Simulation summary

C₉H₉NO₃ [P1̄]
functional: r2SCAN+rVV10 shifted to the HSE06 gap
refractive index at 589 nm for light polarized at 39° to b: 1.52
index of refraction at 45° to the a-axis for a wavelength of 589 nm: 1.92
refractive index at 589 nm at 52° to the c axis: 3.28

Pb2Ta2O7 [Cmc21]
functional: r2SCAN+rVV10
compression modulus: 109 GPa